According to r²SCAN, Al3Ni4Y2 in Cmce, #64 has a V/N of 15.7 A^3/atom. According to r²SCAN+D3(BJ), CdI2-type NiO2 has a theoretical largest gap near EF of 1.197 eV and a theoretical E_LUMO − E_HOMO of 1.197 eV.